DFT results

crystal & space group & functional & bulk modulus [GPa] & lab value \\
\hline
LiTcO4 & Cmcm & PET-OMat-S (machine-learned potential) & 20 & - \\
Fe$_{3}$Al$_{2}$B$_{2}$ & Cmmm & DFT (r2SCAN) & 174 & - \\
Zr$_{4}$WC$_{5}$ & R$\bar{3}$m & DFT (r2SCAN) & 258 & - \\
AlInSi$_{2}$O$_{7}$ & C2 & MACE-MPA-0 (machine-learned potential) & 164 & - \\
Tm$_{2}$NiSn$_{6}$ & Cmmm & r²SCAN+rVV10 & 75 & - \\
MnI2 & P-3m1 & r²SCAN+U+rVV10 & 19 & - \\
Ca$_{2}$Al$_{3}$Sn & R$\bar{3}$m & DFT (r2SCAN) & 55 & - \\
rock-salt CaTe & Fm-3m & HSEsol & 41 & bulk modulus = 42 GPa (NaCl type, mean cation polyhedral modulus, equals crystal's by symmetry) \\
Y$_{8}$PdTe$_{4}$Se$_{3}$ & R$\bar{3}$m & r²SCAN+rVV10 & 68 & - \\
MgCuAuIn & F$\bar{4}$3m & DFT (r2SCAN) & 98 & - \\
YFe$_{2}$Ge$_{2}$ & I4/mmm & DFT (r2SCAN) & 113 & - \\
Ni$_{8}$Ge & I4/mmm & DFT (r2SCAN) & 211 & - \\
La$_{5}$Mg$_{3}$ & P4/mmm & DFT (r2SCAN) & 30 & - \\
Au4Ag2In3 & C2/m & PET-OMAD-S (machine-learned potential) & 92 & - \\
Zr$_{5}$Al$_{13}$Ge$_{2}$ & Immm & DFT (r2SCAN) & 112 & - \\
Y$_{2}$Cr$_{3}$O$_{12}$ & Fddd & DFT (r2SCAN) & 75 & - \\